Calculated properties

r2SCAN+rVV10 gives InSn₂Te₄ (space group I4̄2d, No. 122) an interband ε2 (3 eV) of 19 and an interband ε2 (5 eV) of 7.4.
MEAM (force field) predicts that Ni₄Cu₅ (space group I4/mmm, No. 139) (remark: without LO-TO splitting) has a highest zone-center phonon frequency of 268 cm-1.
r2SCAN predicts that Cu₃TeS₃Cl (space group R3m, No. 160) has a computed band gap of 1.04 eV.
r2SCAN+D4 gives delafossite AgAlO₂ (space group R3̄m, No. 166) ([0001], [112̄0] shear strain component = +3%) a mean electronic relative permittivity of 5.326 and a long-wavelength refractive index (mean over directions) of 2.308.